DFT results

crystal, symmetry, functional, valence-band separation Ev1 − Ev2 [eV]
CsNa2CuO2, Pnnm, r2SCAN, 0.00
Nb2Ir2GaSb, I-42d, r2SCAN, 0.00
K2CeMgTe4, P2/m, r²SCAN+rVV10, 0.04
NaGa3Te5, R32, r²SCAN+rVV10, 0.04
C7H6O2, P21/c, r²SCAN+rVV10, 0.00
K7O2ICl2, I4/mmm, r²SCAN+rVV10, 0.00
C16H18OS, P-1, r²SCAN+rVV10, 0.00
C10H8F2O2, P1, r²SCAN+rVV10, 0.04
Fr5Rb3H8, R-3m, r²SCAN+rVV10, 0.00
Tl2SnF6, P-3m1, r2SCAN, 0.00
CaPbTeO6, P312, r2SCAN, 0.07
CaBiO3, C2/c, r2SCAN, 0.02
ZnBeTe2, Pmn21, r²SCAN+rVV10, 0.11
double perovskite Ca2TiSiO6, -, r2SCAN, 0.00
CsCdAsSe3, P21/c, r²SCAN+rVV10, 0.00
PbCdZnF6, P-31c, r2SCAN, 0.43